Simulation summary

YHgTc2O8 (P-3m1)
functional: DFT-HSE06
magnitude of the largest Tc magnetic moment within atomic spheres: 0.21 μ_B

Mo13 Ta3 (Amm2, No. 38)
functional: DFT-r2SCAN
bare intraband plasma frequency ħω_p: 6.62 eV
minimum unscreened ħω_p over polarizations: 6.55 eV
ħω of the lowest plasmon: 11.05 eV
localized surface plasmon resonance quality factor −ε1/ε2 at 633 nm: 0.02
total solar absorptance of an opaque surface: 34 %
daylight transmittance of a 10 nm film: 14 %

Ti2VSi3 (Amm2), at 8 GPa
functional: DFT-PBEsol
min. optical phonon freq. at Γ (imag. as negative): 162.3 cm⁻¹

YFeSn (P4/nmm), on the lattice of YFeGe
functional: MS0
calculated bandgap: 0.00 eV

Be2 Cl8 Cs1 V1 (R-3, No. 148)
functional: r2SCAN+U+rVV10 shifted to the HSE06 gap
refractive index in the long-wavelength limit: 1.82
high-frequency relative permittivity: 3.30
n(589 nm): 1.87
optical birefringence (λ → ∞): 0.001
birefringence at a wavelength of 589 nm: 0.004
constringence: 15

In3 Ni1 (Cmcm, No. 63)
functional: DFT-r2SCAN
optical reflectivity R at 450 nm: 67 %
optical reflectivity R at 550 nm: 68 %
optical reflectivity R at 633 nm: 69 %
optical reflectivity R at 650 nm: 69 %

rhombohedral Bi2Se3 (R-3m), (0001) surface, ending in Se over Bi
functional: r2SCAN+rVV10
cleavage energy per unit area: 18.7 meV/Å²
isotropic part of the surface stress tensor (positive for tension): 0.2 N/m

Ga1 K1 O6 Ti2 (C2/c, No. 15)
functional: DFT-HSE06
calculated bandgap: 5.16 eV

perovskite YTiO3 (Pnma)
functional: optB86b-vdW
formation energy from the elements: -3.44 eV atom⁻¹

Al1 As1 Au2 S4 (P1, No. 1)
functional: MACE-MPA-0+D3(BJ) (machine-learned potential)
compression modulus: 24 GPa

Ag2 Ca3 La3 Mg4 (Imm2, No. 44)
functional: DFT-r2SCAN
formation energy from the elements: -0.15 eV atom⁻¹

Y1 Zr5 (Cm, No. 8)
functional: DFT-r2SCAN
absorption cross section per particle volume (C_abs/V) for a small sphere immersed in water, 400 to 700 nm: 12 μm²/μm³
absorption cross section per particle volume (C_abs/V) for a small sphere immersed in water, 700 to 1350 nm: 4.2 μm²/μm³

o-HfO2 (Pca2_1, No. 29), substitutional Li on the Hf site (Li_Hf)
functional: DFT-HSE06
remark: further charges may be stable
E(+2/+1) - E_VBM: 0.36 eV
E_CBM - E(+2/+1): 5.72 eV
E(+1/0) - E_VBM: 1.00 eV
donor ionization energy (+1/0): 5.09 eV
acceptor ionization energy (0/-1): 1.02 eV
E_CBM - E(0/-1): 5.07 eV

BaAl4O7 (C2/c), electrons
functional: HSE06 + spin-orbit coupling
highest power factor normalised by the relaxation time at 300 K: 2.7 ×10¹⁰ W/(m K² s)
highest power factor normalised by the relaxation time at 600 K: 7.6 ×10¹⁰ W/(m K² s)
highest power factor normalised by the relaxation time at 900 K: 14 ×10¹⁰ W/(m K² s)

In1 S1 Sb1 (C2/m, No. 12), sheet, number of layers: 1
functional: PET-OMat-S+D3(BJ) (machine-learned potential)
energy of cleavage: 0.39 J m⁻²

GeSeTe, sheet, -0.5% biaxial strain in its plane
functional: PBEsol+SOC
remark: doubtful
WF: 5.07 eV